Calculated properties

We ran hybrid DFT (HSE06) on La3SnO [Pm-3m] and found that its unit cell volume is 128.7 Å³, its number of atoms in the cell is 5 and its volume per atom is 25.74 Å³.

When Ba2CsI2P [P-6m2, No. 187] is calculated with DFT (r2SCAN), the unit cell volume (6 atoms) is 267.1 Å³ and the volume per atom is 44.52 Å³.

We ran DFT (r2SCAN) on Al4In3LuO12 [R3, No. 146] and found that its unit cell volume (hexagonal axes) is 609.7 Å³ and its number of atoms in the cell is 60.

We ran DFT (PBE) on AlAs3Ga3Sb [Cm, No. 8] and found that its unit cell volume is 404.2 Å³ and its number of atoms in the cell is 16.